Q: What does r2SCAN meta-GGA give for K2U2MoO10 (P2_1/c, #14)?
A: The energy above the convex hull is 0.0 meV per atom, the atomization energy per atom is 5.95 eV per atom, the density ρ is 5.13 g/cm3 and the ΔHf (incl. SOC) is -2.856 eV per atom.

Q: What does r2SCAN+U+rVV10 give for MnGa2I4Br4 (C2/m, #12)?
A: The energy above the convex hull is 13 meV per atom, the density ρ is 4.33 g/cm3 and the ΔHf (incl. SOC) is -0.807 eV per atom.

Q: What does r2SCAN meta-GGA give for CsPbPO4 (Pnma)?
A: The energy above the convex hull is 0.0 meV per atom, the atomization energy per atom is 4.82 eV per atom, the density ρ is 5.63 g/cm3 and the ΔHf (incl. SOC) is -2.167 eV per atom.

Experiment gives N (solid, P63/mmc) a cohesive energy of 4.94 eV per atom (at 298.15 K or the melting point, not 0 K). Experiment gives N2 (cubic, Pa-3) a density of 1.03 g/cm³.
Q: What does r2SCAN+rVV10 give for γ-nitrogen (N)?
A: The energy above the convex hull is 0.0 meV per atom, the atomization energy per atom is 4.84 eV per atom and the density ρ is 1.15 g/cm3.

Task: estimate the r2SCAN meta-GGA result for Rb3NaCu2F9 (P-3m1, #164).
Answer: energy above the convex hull 24 meV per atom, atomization energy per atom 3.78 eV per atom and density ρ 4.53 g/cm3

Q: What does r2SCAN+U+rVV10 give for RbCo2CrCl8 (R-3, #148)?
A: The energy above the convex hull is 74 meV per atom and the density ρ is 3.11 g/cm3.

Q: What does r2SCAN+U give for Fr3PuF7 (Cm, #8)?
A: The energy above the convex hull is 0.0 meV per atom and the density ρ is 6.37 g/cm3.

Task: estimate the r2SCAN+rVV10 result for C5H4N2O5Pb (P2_1/c, #14).
Answer: energy above the convex hull 95 meV per atom, atomization energy per atom 5.16 eV per atom, density ρ 3.71 g/cm3 and ΔHf (incl. SOC) -0.739 eV per atom

Task: estimate the r2SCAN meta-GGA result for RbEr2Cu3S5 (Cmcm, #63) (remark: 4f levels left out).
Answer: energy above the convex hull 0.0 meV per atom and density ρ 5.78 g/cm3

Q: What does r2SCAN meta-GGA give for Sn2P5O15 (Pc, #7)?
A: The energy above the convex hull is 67 meV per atom, the atomization energy per atom is 5.10 eV per atom, the density ρ is 3.40 g/cm3 and the ΔHf (incl. SOC) is -2.099 eV per atom.

Task: estimate the r2SCAN meta-GGA result for BiCuPtSe3 (P212121).
Answer: energy above the convex hull 0.0 meV per atom, atomization energy per atom 3.62 eV per atom, density ρ 8.54 g/cm3 and ΔHf (incl. SOC) -0.341 eV per atom

Task: estimate the r2SCAN meta-GGA result for Ba4AuO (I4_1/a, #88).
Answer: energy above the convex hull 99 meV per atom, atomization energy per atom 3.51 eV per atom, density ρ 5.25 g/cm3 and ΔHf (incl. SOC) -1.111 eV per atom

Q: What does r2SCAN meta-GGA give for CdAlRhO4 (P4_122, #91)?
A: The energy above the convex hull is 0.0 meV per atom, the atomization energy per atom is 4.97 eV per atom and the density ρ is 6.48 g/cm3.

Task: estimate the r2SCAN meta-GGA result for RbSF5 (Pnma, #62).
Answer: energy above the convex hull 0.0 meV per atom, atomization energy per atom 3.29 eV per atom and density ρ 3.07 g/cm3

Q: What does r2SCAN+rVV10 give for Pb2OI2 (C2/m, #12)?
A: The energy above the convex hull is 40 meV per atom, the atomization energy per atom is 3.35 eV per atom, the density ρ is 6.74 g/cm3 and the ΔHf (incl. SOC) is -0.851 eV per atom.

Q: What does r2SCAN+rVV10 give for CsKO (R3m)?
A: The energy above the convex hull is 46 meV per atom, the atomization energy per atom is 2.67 eV per atom and the density ρ is 3.87 g/cm3.

Q: What does r2SCAN+U give for AgCuAlF6 (C2/c, #15)?
A: The energy above the convex hull is 43 meV per atom and the density ρ is 4.41 g/cm3.

Q: What does r2SCAN+rVV10 give for Cs3Ce2YS6 (C2/m, #12)?
A: The energy above the convex hull is 6 meV per atom, the atomization energy per atom is 4.96 eV per atom and the density ρ is 4.35 g/cm3.

Task: estimate the r2SCAN+rVV10 result for NaSrSb (P-62m, #189).
Answer: energy above the convex hull 0.0 meV per atom, atomization energy per atom 2.99 eV per atom, density ρ 4.09 g/cm3 and ΔHf (incl. SOC) -1.029 eV per atom

When BaSnS2 (orthorhombic) is measured, the density is 4.612 g/cm³ (calculated from X-ray cell).
Task: estimate the r2SCAN+rVV10 result for BaSnS2 (P2_1/m, #11).
Answer: energy above the convex hull 97 meV per atom, atomization energy per atom 4.39 eV per atom, density ρ 4.62 g/cm3 and ΔHf (incl. SOC) -1.428 eV per atom

Task: estimate the r2SCAN+rVV10 result for Cs2Tl2SnBr6 (C2/m, #12).
Answer: energy above the convex hull 65 meV per atom, atomization energy per atom 2.97 eV per atom, density ρ 4.83 g/cm3 and ΔHf (incl. SOC) -1.239 eV per atom

Task: estimate the r2SCAN+rVV10 result for CaSe4Br6 (P-1, #2).
Answer: energy above the convex hull 44 meV per atom, atomization energy per atom 2.64 eV per atom and density ρ 4.23 g/cm3

Task: estimate the r2SCAN+rVV10 result for Rb3Y2InS6 (C2/m, #12).
Answer: energy above the convex hull 42 meV per atom, atomization energy per atom 4.50 eV per atom and density ρ 3.89 g/cm3

Task: estimate the r2SCAN+rVV10 result for RbZnInI4 (P21/m).
Answer: energy above the convex hull 17 meV per atom, atomization energy per atom 2.49 eV per atom, density ρ 4.59 g/cm3 and ΔHf (incl. SOC) -0.911 eV per atom